DFT results

Within r2SCAN+rVV10, orthorhombic AgCuSn2Te4 [Fmm2, orthorhombic] is found to have a theoretical energy gap including spin-orbit interaction of 0.00 eV. vulcanite copper monotelluride [Pmmn, orthorhombic] was studied in r2SCAN+rVV10, where its theoretical energy gap including spin-orbit interaction equals 0.00 eV. Within hybrid DFT (HSE06), rhombohedral In2S (indium(I) sulfide) [R-3m, rhombohedral] is found to have a theoretical energy gap including spin-orbit interaction of 0.00 eV. Within r2SCAN+rVV10, cubic AcSb [Fm-3m, cubic] is found to have a theoretical energy gap including spin-orbit interaction of 0.00 eV. monoclinic Nb2PtSe4S2 [C2/m, monoclinic] was studied in hybrid DFT (HSE06), where its theoretical energy gap including spin-orbit interaction equals 0.00 eV. trigonal Ag7Au3Sn [P3m1, trigonal] was studied in DFT (r2SCAN), where its theoretical energy gap including spin-orbit interaction equals 0.00 eV. rhombohedral Ag6IF12 [R-3, rhombohedral] was studied in DFT (r2SCAN), where its theoretical energy gap including spin-orbit interaction equals 0.00 eV. Within DFT (r2SCAN), trigonal CaScAu2Ga2 [P-3m1, trigonal] is found to have a theoretical energy gap including spin-orbit interaction of 0.00 eV. The random-alloy phase of InAs0.244Sb0.756 [F-43m, cubic] was studied in hybrid DFT (HSE06), where its theoretical energy gap including spin-orbit interaction equals 0.06 eV and its theoretical bandgap bowing coefficient b equals 0.63 eV. Within DFT (r2SCAN), tetragonal TaMo2B2 [P4/mbm, tetragonal] is found to have a theoretical energy gap including spin-orbit interaction of 0.00 eV. cubic Ti2WCu [Fm-3m, cubic] was studied in DFT (r2SCAN), where its theoretical energy gap including spin-orbit interaction equals 0.00 eV. tetragonal Ba2NiPt4Sb3 [P-4m2, tetragonal] was studied in DFT (r2SCAN), where its theoretical energy gap including spin-orbit interaction equals 0.00 eV. orthorhombic Am2TiO3 [Immm, orthorhombic] was studied in r2SCAN+U, where its theoretical energy gap including spin-orbit interaction equals 0.00 eV. Within hybrid DFT (HSE06), the random-alloy phase of Sr0.35Ba0.65WO4 [I41/a, tetragonal] is found to have a theoretical energy gap including spin-orbit interaction of 6.20 eV and a theoretical bandgap bowing coefficient b of 0.11 eV. Within hybrid DFT (HSE06), a random alloy of La3Nb0.5Sb0.5O7 [Cmcm] (remark: The cell didn't keep the structure that is given, since the atoms of one kind of site moved 0.12 Å together, so its values are those of a distorted form) is found to have a theoretical energy gap including spin-orbit interaction of 4.59 eV. Within r2SCAN+U+rVV10, monoclinic FrFe2Br8 [C2/m, monoclinic] is found to have a theoretical energy gap including spin-orbit interaction of 0.00 eV. HfRhP [P21/m] was studied in DFT (r2SCAN), where its theoretical energy gap including spin-orbit interaction equals 0.00 eV. cubic ordered Ba0.5Ca0.5Pt2 [F-43m, cubic] was studied in DFT (r2SCAN), where its theoretical energy gap including spin-orbit interaction equals 0.00 eV. Within DFT (r2SCAN), orthorhombic Nb6InSn [Amm2, orthorhombic] is found to have a theoretical energy gap including spin-orbit interaction of 0.00 eV. Experimentally, Zr3Sn (A15, Pm-3n) has a band gap of 0 eV (a metal, no gap). cubic Zr3Sn [Pm-3m, cubic] was studied in DFT (r2SCAN), where its theoretical energy gap including spin-orbit interaction equals 0.00 eV. tetragonal SrTaO3 [P4/mbm, tetragonal] was studied in hybrid DFT (HSE06), where its theoretical energy gap including spin-orbit interaction equals 0.00 eV. Within hybrid DFT (HSE06), cubic Ba4PbTi3O12 [Im-3m, cubic] is found to have a theoretical energy gap including spin-orbit interaction of 2.95 eV. Within hybrid DFT (HSE06), the random-alloy phase of CuIn0.5Ga0.5Se2 [I-42d, tetragonal] is found to have a theoretical energy gap including spin-orbit interaction of 0.98 eV and a theoretical bandgap bowing coefficient b of 0.12 eV. cubic ordered Cd0.125Zn0.875Se [F-43m, cubic] was studied in hybrid DFT (HSE06), where its theoretical energy gap including spin-orbit interaction equals 2.01 eV, its volumetric mass density equals 5.23 g cm⁻³ and its E_hull (compound itself excluded from the hull) equals 11 meV/atom.